* cesium terbium fluoride (Cs3TbF6) (Fm-3m, no. 225): r2SCAN meta-GGA electron density of states mass 0.48 m_e, effective density of conduction states at 300 K 8.4e+18 per cm³, distance to the next conduction band 1.25 eV, hole mass 1.4 m_e, hole density of states mass 20 m_e, effective density of valence states at 300 K 2.3e+21 per cm³